First-principles data

Compound, Space group, Method, g(EF) [per eV per atom]
Ta5Si3B, P63/mcm, r²SCAN, 0.39
Pd4Pt5, Immm, r²SCAN, 1.86